Calculated properties

formula	space group	theory	remark	result
In2Cu2Sn3	I4/mmm	DFT (PBEsol)	-	unit cell volume 296.7 Å³; number of formula units Z 2; volume per atom 21.19 Å³
B2NP	Cm	DFT (PBE)	-	unit cell volume 289.4 Å³; number of atoms in the cell 32
Cs2ScBiTe4	P2/m	SCAN	-	unit cell volume (8 atoms) 308.7 Å³; volume per atom 38.59 Å³
LiSrAs	P63/mmc	DFT (PBEsol)	-	unit cell volume 138.4 Å³; number of formula units Z 2
Fe3Co2Ni	P4/mmm	DFT-LDA	-	unit cell volume 63.42 Å³; number of formula units Z 1
CdZn4S4Te	R3m	Stillinger-Weber (force field)	-	unit cell volume (hexagonal axes) 679.0 Å³; number of formula units Z 3
CoInSi	P2_1/m	HSE06 hybrid DFT	-	unit cell volume (Z = 2) 91.35 Å³
BiHfCl6	P-1	r2SCAN+rVV10	-	unit cell volume (Z = 2) 484.6 Å³
chalcopyrite ZnSiAs2	I-42d	PBEsol+D3(BJ)	-	unit cell volume 332.1 Å³; number of atoms in the cell 16
Zn3BeSe4	I-42m	r2SCAN meta-GGA	-	unit cell volume (16 atoms) 339.5 Å³
Li2NaAuO	P4/mmm	SevenNet-l3i5+D3(BJ) (machine-learned potential)	-	unit cell volume 71.56 Å³; number of formula units Z 1
MgSi	P-1	DFT (PBEsol)	-	unit cell volume (12 atoms) 223.2 Å³; volume per atom 18.60 Å³
Ti4In3	P6/mmm	DFT (PBEsol)	-	unit cell volume 129.8 Å³; number of atoms in the cell 7
aluminum antimonide	-	PBE+D4	-	unit cell volume (8 atoms) 233.1 Å³
yttrium chromite	R-3c	r2SCAN meta-GGA	not the ground state	unit cell volume (hexagonal axes, 30 atoms) 328.1 Å³; volume per atom 10.94 Å³
CsCl-type CsBr	Pm-3m	rSCAN	-	unit cell volume 80.57 Å³; number of formula units Z 1
Y8NbV7O32	I-4	B3LYP	-	unit cell volume (Z = 2) 1169 Å³
Cu2ZnSnS4	Ama2	DFT (PBEsol)	-	unit cell volume 625.6 Å³; number of formula units Z 4
arsenic(III) fluoride	Ama2	HSE06+D3	-	unit cell volume (Z = 4) 274.1 Å³; volume per atom 17.13 Å³
PtCu	Pm-3m	r2SCAN meta-GGA	-	unit cell volume (Z = 1) 26.83 Å³
TlLa2VMo2O12	C2/c	DFT (PBEsol)	-	unit cell volume 1036 Å³; number of atoms in the cell 72
Pb3Ge2	R-3m	rVV10	-	unit cell volume (hexagonal axes) 425.2 Å³; number of atoms in the cell 15
ZrTiN2O	Cm	DFT (PBEsol)	-	unit cell volume 325.0 Å³; number of formula units Z 6
CePbGa2O6	R32	MACE-MPA-0 (machine-learned potential)	-	unit cell volume (hexagonal axes, Z = 3) 363.1 Å³; volume per atom 12.10 Å³